Simulation summary

AlB<sub>6</sub>N<sub>4</sub>P<sub>3</sub> (space group R3m, no. 160) by r2SCAN+rVV10 (remark: doubtful: it includes the strain energy of another functional's geometry) -> heat of formation -0.58 eV per atom
UNb<sub>2</sub>O<sub>7</sub> (space group Cmcm, no. 63) by r2SCAN+U -> ε<sub>2</sub>^inter(0.5 eV) 0.10, ε<sub>2</sub>^inter(0.75 eV) 2.2, ε<sub>2</sub>^inter(1 eV) 1.5, ε<sub>2</sub>^inter(1.25 eV) 1.0, ε<sub>2</sub>^inter(1.5 eV) 0.91, ε<sub>2</sub>^inter(2 eV) 0.80
MgYFe<sub>4</sub> (space group F-43m, no. 216) by PBEsol -> near-Fermi-level density of states (DOS, window half-width ≈ 0.2 eV) 1.176 states/eV per atom, spin polarization P close to the Fermi level -14.16 %, Hill shear modulus 65.74 GPa, E<sub>VRH</sub> 163.3 GPa, C11 178.1 GPa, C12 69.18 GPa
Pd<sub>7</sub>Cu (space group Fm-3m, no. 225) by r²SCAN -> upper limit of the phonon spectrum 239 cm⁻¹, mean phonon frequency 145 cm⁻¹, Debye characteristic temperature from the first moment of the phonon spectrum 277 K, width of the widest forbidden frequency range between phonon bands 0 cm⁻¹, vibrational energy at 0 K 26.9 meV per atom, specific isochoric heat capacity c<sub>v</sub> at T = 298 K 0.236 J/g·K
Mg2ScTaO6 (space group R3) by r²SCAN -> ε(0) 17.9
CuBSe<sub>2</sub> (space group C2/m, no. 12), at 600 K by r²SCAN (remark: metallic, and in good metals electrons carry most of the heat; the lattice part leaves out scattering by electrons, so may be too high) -> lattice heat conductivity 1.0 W m⁻¹ K⁻¹, polycrystalline lattice thermal conductivity (100 nm grain size) 0.92 W m⁻¹ K⁻¹, lattice thermal diffusivity α<sub>L</sub> 0.48 mm²/s, isochoric heat capacity per unit volume 2.12 MJ/(m³ K), anharmonic phonon linewidth as a percentage of phonon frequency (weighted by heat capacity) 7.9
KNaZn<sub>2</sub>P<sub>2</sub> (space group P-3m1, no. 164) by r²SCAN -> minimum zinc–phosphorus bond distance d<sub>min</sub> 2.33 Å, minimum sodium–zinc bond distance d<sub>min</sub> 3.13 Å, minimum potassium–phosphorus bond distance d<sub>min</sub> 3.44 Å
Rb<sub>2</sub>SbCl<sub>3</sub>F<sub>2</sub> (space group P-1, no. 2) by r2SCAN+rVV10 -> distance to the convex hull 0.0 meV per atom, cohesive energy per atom 3.49 eV per atom, density 3.57 g/cm³, formation energy E<sub>f</sub> calculated with spin–orbit coupling (SOC) -2.215 eV per atom
Sn6SiS6O2 (space group Imm2) by HSE03 -> calculated energy band gap 1.27 eV
rock-salt InN (space group Fm-3m), -1.6% biaxial strain in the (110) plane by r²SCAN -> lowest zone-center optical phonon frequency (negative if imaginary) 286.4 cm⁻¹
Co<sub>2</sub>FeSe<sub>4</sub> (space group Cm, no. 8) by r²SCAN -> g(E<sub>F</sub>) 0.35 per eV per atom
CsPbRhF6 (space group Imma) by HSE06 -> calculated minimum direct band gap 2.93 eV, calculated E<sub>g</sub>^SOC 2.93 eV, calculated direct band gap with SOC 2.93 eV
K<sub>2</sub>ZrGe<sub>2</sub>O<sub>7</sub> (space group C2/c, no. 15) by r²SCAN -> potassium electric field gradient (V<sub>zz</sub>) 1.72 ×10²¹ V/m², asymmetry parameter of the electric field gradient at K 0.16, absolute value of the nuclear quadrupole coupling constant of potassium 2.51 MHz, highest NQR transition frequency for K 1.26 MHz, zirconium electric field gradient (V<sub>zz</sub>) -3.39 ×10²¹ V/m², asymmetry parameter of the electric field gradient at Zr 0.99
BaHfSi3O9 (space group P-6c2), Hf on Si's site by r2SCAN with HSE06 band edges -> number of unpaired electrons (q = +1) 1, number of unpaired electrons (q = 0) 0.00, number of unpaired electrons (q = -2) 0.00
Cd<sub>2</sub>GeSe<sub>4</sub> (space group I-42m, no. 121) by r2SCAN+rVV10 shifted to the HSE06 gap -> calculated E<sub>onset</sub> − E<sub>g</sub> 0.05 eV, direct absorption edge (α = 10 μm⁻¹) 3.10 eV, coefficient of direct absorption for 589 nm light 0.00 per μm, ideal solar cell efficiency η (thickness L = 0.5 μm, direct absorption) 13.9 %
Th3Ni2B2C3 (space group I4/mmm), (112) surface, no spin by r²SCAN -> E<sub>vac</sub> − E<sub>F</sub> 2.98 eV
Mg<sub>3</sub>WO<sub>6</sub> (space group R-3, no. 148), lithium substituting for magnesium (Li<sub>Mg</sub>) by r2SCAN with HSE06 band edges -> number of unpaired electrons (q = +2) 1, number of unpaired electrons (q = +1) 0.00, number of unpaired electrons (q = 0) 1, number of unpaired electrons (q = -1) 0.00
CoIrSe<sub>6</sub> (space group P-1, no. 2) by r²SCAN -> cobalt electric field gradient (V<sub>zz</sub>) -3.25 ×10²¹ V/m², asymmetry parameter of the electric field gradient at Co 0.86, absolute value of the nuclear quadrupole coupling constant of cobalt 33.0 MHz, highest NQR transition frequency for Co 6.51 MHz
LaMgNi<sub>2</sub>Ge<sub>2</sub> (space group P-3m1, no. 164) by r²SCAN -> average Bader charge of La 1.50 e, average Bader charge of Mg 1.60 e, average Bader charge of Ni -0.66 e, average Bader charge of Ge -0.89 e
NaVWO<sub>6</sub> (space group Cc, no. 9) by r²SCAN -> heat of formation -2.37 eV per atom
Mn8Pt7Be (space group I4/mmm) by r²SCAN -> density 13.08 g/cm³, E<sub>hull</sub> (compound itself excluded from the hull) 58 meV per atom, cohesive energy per atom 4.98 eV per atom, DOS(E<sub>F</sub>) 0.31 per eV per atom
CdAl<sub>4</sub>Sb<sub>4</sub>S (space group R3m, no. 160), at 300 K by r2SCAN+rVV10 -> phonon thermal conductivity along the a axis 15 W m⁻¹ K⁻¹, lattice thermal conductivity along the b axis 15 W m⁻¹ K⁻¹, lattice thermal conductivity along the c axis 8.1 W m⁻¹ K⁻¹
Lu<sub>5</sub>GaS<sub>9</sub> (space group P-1, no. 2), zirconium substituting for lutetium (Zr<sub>Lu</sub>), site 2i at 0.36 0.16 0.77 by r2SCAN with HSE06 band edges (remark: further charges may be stable) -> FWHM at room temperature of the luminescence from hole capture by a centre of charge 0 0.36 eV
Ca<sub>3</sub>Ru<sub>4</sub>Ga<sub>4</sub> (space group I-43m, no. 217) by r²SCAN -> absolute value of the nuclear quadrupole coupling constant of ruthenium 75.3 MHz, highest NQR transition frequency for Ru 22.6 MHz, gallium electric field gradient (V<sub>zz</sub>) -11.0 ×10²¹ V/m², asymmetry parameter of the electric field gradient at Ga 0.00, absolute value of the nuclear quadrupole coupling constant of gallium 45.3 MHz, highest NQR transition frequency for Ga 22.6 MHz
Ga2Bi2Se5 (space group P-3m1) by TM (remark: doubtful: it includes the strain energy of another functional's geometry) -> heat of formation -0.37 eV per atom
KCaBr<sub>2</sub>Cl (space group Cmcm, no. 63) by r2SCAN+rVV10 -> distance to the convex hull 0.0 meV per atom, cohesive energy per atom 3.84 eV per atom, density 3.06 g/cm³
WMoSe<sub>2</sub>Te<sub>2</sub> (space group C2/m, no. 12), nanosheet, 1 layer by SevenNet-l3i5+D3(BJ) (machine-learned potential) -> cleaving energy 0.58 J/m²
K<sub>3</sub>PaV<sub>2</sub>S<sub>6</sub> (space group C2/m, no. 12) by HSE06 -> calculated minimum direct band gap 2.45 eV, calculated E<sub>g</sub>^SOC 2.28 eV
BaMoOF<sub>4</sub> (space group Pbcm, no. 57) by r2SCAN+U shifted to the HSE06 gap -> calculated E<sub>onset</sub> − E<sub>g</sub> 0.25 eV, direct absorption edge (α = 10 μm⁻¹) 1.84 eV, coefficient of direct absorption for 589 nm light 13 per μm, ideal solar cell efficiency η (thickness L = 0.5 μm, direct absorption) 21.6 %
BaSiP2 (space group C2/c) by perturbation theory (r2SCAN) -> ε<sub>∞</sub> used in AMSET 8.2
CrN<sub>2</sub> (space group P-6m2, no. 187) by B3PW91 -> calculated minimum direct band gap 1.715 eV
LaAlTeO<sub>6</sub> (space group P-31c, no. 163), n-type carriers by HSE06 + spin-orbit coupling -> peak thermoelectric power factor per relaxation time at room temperature 3.3 ×10¹⁰ W/(m K² s), peak thermoelectric power factor per relaxation time at 600 K 9.4 ×10¹⁰ W/(m K² s), peak thermoelectric power factor per relaxation time at 900 K 16 ×10¹⁰ W/(m K² s)